DFT results

We ran r²SCAN on LaMg11Ag (space group C2/m) and found that its incompressibility is 43 GPa.
When DyCo2Ga (space group Pmma) is calculated with r²SCAN, the incompressibility is 100 GPa.
We ran r²SCAN on Pr2(C2O4)(HPO3)2·4H2O (space group P-1) and found that its incompressibility is 38 GPa.
We ran r2SCAN+U+rVV10 on MnAl2Br2Cl6 (space group C2/m) and found that its incompressibility is 10 GPa.